Formula & Symmetry & Theory & Result \\
\hline
GaAlTe$_2$ & P$\bar{6}$m2 & r²SCAN+rVV10 & unit-cell volume 246.6 Å³; number of atoms in the cell 8; volume per atom 30.83 Å³ \\
NaHf$_2$N$_3$ & P$\bar{3}$m1 & GGA-PBEsol & unit-cell volume 74.26 Å³; number of formula units Z 1 \\
CsScCl$_3$ & P6$_3$/mmc & r²SCAN+rVV10 & volume of the unit cell (Z = 2) 277.6 Å³ \\
Mn$_2$Ir & I4$_1$/amd & r²SCAN & volume of the conventional unit cell (Z = 8) 330.5 Å³ \\
BaSrLa4Zn2O10 & I422 & r²SCAN & unit cell volume 543.0 Å³; number of atoms in the cell 36 \\
C$_{11}$H$_{11}$N$_5$O$_7$ & P$\bar{1}$ & r²SCAN+rVV10 & cell volume 650.1 Å³; number of atoms in the cell 68; volume per atom 9.560 Å³ \\
Sc$_3$Pt$_4$Ga$_4$ & Immm & r²SCAN & volume of the unit cell (22 atoms) 384.8 Å³ \\
Cu2MnIn & Fm-3m & optB88-vdW & volume of the conventional unit cell 237.4 Å³; number of atoms in the cell 16 \\
TiVO$_4$ & I$\bar{4}$m2 & GGA-PBE & conventional cell volume (Z = 2) 136.2 Å³ \\
MnFeCo & P3m1 & GGA-PBEsol & conventional cell volume (3 atoms) 30.16 Å³ \\
ZnInAsSe & R3m & HSE06+D3 & cell volume V (hexagonal axes) 299.5 Å³; number of formula units Z 3; volume per atom 24.96 Å³ \\
MnTe2 & R-3m & rev-vdW-DF2 & unit cell volume (hexagonal axes) 455.3 Å³; number of formula units Z 6 \\
anatase HfO2 & I41/amd & SevenNet-l3i5 (machine-learned potential) & unit cell volume 169.9 Å³; number of formula units Z 4 \\
Mg$_3$Rh$_2$Ni & Cmmm & PET-OMat-S (machine-learned potential) & unit-cell volume 177.9 Å³; number of formula units Z 2 \\
Na$_2$AgP & Cmcm & r²SCAN & conventional cell volume (Z = 4) 343.6 Å³; volume per atom 21.47 Å³ \\
BiTaO4 & P2/c & HSE06 & conventional cell volume (12 atoms) 159.7 Å³; volume per atom 13.31 Å³ \\